Simulation summary

r2SCAN gives cubic distrontium silicide in Fm-3m, no. 225 a splitting of the top two valence bands of 0.00 eV. r2SCAN predicts that Li₂SeO₄·H₂O in P2₁, no. 4 has a splitting of the top two valence bands of 0.00 eV.